Computed values

* lead hafnate (PbHfO3) in R3m: HSE06 with spin-orbit coupling Rashba coefficient of the valence edge in HSE06 0.39 eV Å, overall share of the conduction edge's spins on one axis in HSE06 36 %, excess of the least direct gap over the band gap with spin-orbit coupling in HSE06 0.00 eV, overall share of the valence edge's spins on one axis in HSE06 50 %, valley splitting of the valence edge in HSE06 0.000 meV
* BiInSe2S in R3m: HSE06 with spin-orbit coupling Rashba coefficient of the valence edge in HSE06 1.21 eV Å, overall share of the conduction edge's spins on one axis in HSE06 50 %, excess of the least direct gap over the band gap with spin-orbit coupling in HSE06 0.03 eV, overall share of the valence edge's spins on one axis in HSE06 50 %, valley splitting of the valence edge in HSE06 0.000 meV